DFT results

Q: What does r2SCAN+rVV10 give for Nb₃Si₂(100)/ZnAl₂Se₄(001)?
A: The shortest interatomic distance across the interface is 2.49 angstrom and the interface dipole is -1.43 eV.

Task: estimate the r2SCAN+SOC result for Bi2Cu2O2TeS [P4mm] (remark: The undoped crystal's own electrons and holes change the coefficient by 10 μV/K or more up to 10²⁰ per cm³ at 300 K, up to 10²⁰ at 600 K and up to 10²¹ at 900 K, and the second set's often at heavier doping and lower temperature too. Those values hang on the gap, and on giving electrons and holes the same relaxation time. r2SCAN usually makes a gap too narrow. HSE06 gives these bands a gap of 0.27 eV).
Answer: intrinsic σ/τ at 300 K 1.4 ×10¹⁸ per Ω m s, intrinsic σ/τ at 600 K 5.8 ×10¹⁸ per Ω m s and intrinsic σ/τ at 900 K 11 ×10¹⁸ per Ω m s

Q: What does DFT-r2SCAN give for Na₄AgTeO₆ [C2/c]?
A: The valence band effective density of states N_v at 300 K is 6.1e+20 cm⁻³, the spacing between the uppermost valence band and the next one of like spin is 0.01 eV and the magnitude of the VBM offset between spin channels is 0.72 eV.

Task: estimate the r2SCAN+U result for the calcium nickel tungsten oxide Ca₂NiWO₆ [C2/m].
Answer: Ni 3d orbital occupancy per atom 8.2, centre of gravity of the occupied Ni 3d states with respect to the top of the valence band -2.40 eV, W 5d orbital occupancy per atom 3.0, centre of gravity of the occupied W 5d states with respect to the top of the valence band -4.61 eV, O 2p orbital occupancy per atom 5.1 and centre of gravity of the occupied O 2p states with respect to the top of the valence band -2.61 eV